Computed values

Ni2UBaAs2 (P-3m1) / DFT (r2SCAN) / DOS at EF with SOC 0.58 per eV per atom
Ca3Ac2Sb3O14 (C2/m) / DFT (r2SCAN) / DOS at EF with SOC 0.23 per eV per atom
Al4Pt3PdSr2 (P-4m2) / DFT (r2SCAN) / DOS at EF with SOC 0.45 per eV per atom
LaScCu2Sn2 (P-3m1) / DFT (r2SCAN) / DOS at EF with SOC 0.35 per eV per atom
ZnPt14Mo (P4/mmm) / DFT (r2SCAN) / DOS at EF with SOC 1.01 per eV per atom
CaAu2Ga3 (C2/m) / DFT (r2SCAN) / DOS at EF with SOC 0.34 per eV per atom
Y2Au3Al4Si2 (Cmmm) / DFT (r2SCAN) / DOS at EF with SOC 0.29 per eV per atom
IrNb8 (I4/mmm) / DFT (r2SCAN) / DOS at EF with SOC 0.79 per eV per atom / spin-orbit-corrected cohesive energy E_coh 6.56 eV atom⁻¹
PtZr5 (Cm) / DFT (r2SCAN) / DOS at EF with SOC 1.18 per eV per atom / spin-orbit-corrected cohesive energy E_coh 5.85 eV atom⁻¹
NdSbTe (P4/nmm) / r²SCAN+rVV10 / DOS at EF with SOC 0.17 per eV per atom
Sn2Pt3Ca (P6/mmm) / DFT (r2SCAN) / DOS at EF with SOC 0.62 per eV per atom
Pt3MnSr2Sb4 (P-4m2) / DFT (r2SCAN) / DOS at EF with SOC 0.31 per eV per atom